Simulation summary

NbVO5 in P4/nmm, no. 129, (0 0 1) face, terminated by O over Nb and 4 O, from the bulk band edges by r2SCAN → surface electron affinity 6.8 eV
Sn5Se7 in C2/m, no. 12 by HSE06 → cell volume per atom 28 Å³ per atom
Pb4Te3S in P4/mmm, no. 123 by r²SCAN+rVV10 → splitting of the top two valence bands 0.09 eV
MgVO3 in Cmcm, no. 63, silicon substituting for magnesium (Si_Mg), 1 in 6 by PBEsol (remark: doubtful: the moment doesn't fit the electron count, so bands are partly filled on this k-mesh) → total spin magnetic moment of the cell 7.486 Bohr magnetons, max. atomic spin moment ms 1.424 Bohr magnetons
TiMo3S5Se3 in Cm, no. 8 by r²SCAN+D3(BJ)-ATM → DOS near EF (about ±0.4 eV) 0.294 states/eV per atom
V8Ru in I4/mmm, no. 139 by r2SCAN → K0 213 GPa
VCrMn2 in P4/mmm, no. 123 by r2SCAN → ΔEf -0.1 eV/atom
CoCuAl3 in R3m, no. 160, (11-20) face, 8.2 Å film by HSE06 → magnetic moment per atom 0.4 μ_B/atom
Lu4Ni13C4 in Cmmm by r2SCAN → Lu 5d electron count per atom (filled states) 2.2, band center ε_5d − EF of occupied Lu states -3.02 eV, Lu 4f electron count per atom (filled states) 14, band center ε_4f − EF of occupied Lu states -4.70 eV, Ni 3d electron count per atom (filled states) 8.8, band center ε_3d − EF of occupied Ni states -2.20 eV
largely disordered AgSr on top of HfO2, with 4.5 interfacial O atoms per nm² by r²SCAN with HSE06 band edges (remark: a learned potential made the glass; doubtful) → p-type barrier height 4.313 eV
BaAg4Se3 in Cmcm, no. 63 by r2SCAN → hole effective mass along [100] 0.14 m0, mh* (∥ c) 1.2 m0, hole mass along the b-axis 1.7 m0
Ba3Ag2Ga4 in C2/m, no. 12 by r2SCAN → Ba 5p electron count per atom (filled states) 5.9, band center ε_5p − EF of occupied Ba states -13.99 eV, Ag 4d electron count per atom (filled states) 9.7, band center ε_4d − EF of occupied Ag states -5.09 eV, Ga 4s electron count per atom (filled states) 1.5, band center ε_4s − EF of occupied Ga states -5.76 eV
CaAg4In in F-43m, no. 216 by r2SCAN → Re εr at 633 nm wavelength -18, ε2 at 633 nm 25
Ti4Ta4SiGe3 in Amm2, no. 38 by r2SCAN → minimum optical phonon frequency ω_min at the Γ point (imaginary modes negative) -45.13 cm-1
Na5AuO2(CO3) in Pmm2, no. 25 by r²SCAN shifted to the HSE06 gap → photon energy hν at the 1 per micron onset of direct absorption 3.48 eV, computed offset of the absorption onset above the band gap 0.34 eV, photon energy hν at the 10 per micron onset of direct absorption 5.15 eV, direct absorption coefficient at 589 nm 0.00 per μm, photovoltaic efficiency limit of a 0.5 μm film from direct optical transitions 1.3 %
Cs2RbNiCl6 in Fm-3m, no. 225 by r²SCAN+U+rVV10 → Ni–Cl nearest-neighbor distance 2.32 angstrom, Rb–Cl nearest-neighbor distance 3.01 angstrom, Cs–Cl nearest-neighbor distance 3.79 angstrom
Rb3DySc2Te6 in C2/m, no. 12 by HSE06 (remark: 4f levels left out) → computed direct band gap 2.42 eV
Zr4AsN2S in P-6m2, no. 187 by r2SCAN → worst-axis ρ0λ 25.5 ×10⁻¹⁶ Ω m²
FeIr7 in Fm-3m, no. 225, at 10 GPa by LDA (remark: not the ground state) → magnetic moment per atom 0.0 μ_B/atom
Zr2CuAs4 in P-4m2, no. 115, +0.75% biaxial strain in the (001) plane by HSE06 → DOS near EF (about ±0.2 eV) 0.166 states/eV per atom, strain energy Es 1.317 meV/atom, average in-plane stress (tensile positive) 1.516 GPa
vanadium dioxyfluoride in Pnma, no. 62 by r²SCAN+rVV10 and r²SCAN → Fröhlich coupling constant α for electrons 4.17, polaronic binding energy of a conduction electron 333 meV, valence-band Fröhlich constant 3.94, polaronic binding energy of a hole 316 meV, ⟨ħω_LO⟩ 75 meV
Ba2TlSbO6 in R-3 by AM05 → minimum optical phonon frequency ω_min at the Γ point (imaginary modes negative) 36.25 cm-1
Sr3GaO2 in P21/m, no. 11 by r2SCAN → cell volume per atom 22 Å³ per atom
C7H9N3S in P21/c, no. 14 by r²SCAN+rVV10 → splitting of the top two valence bands 0.00 eV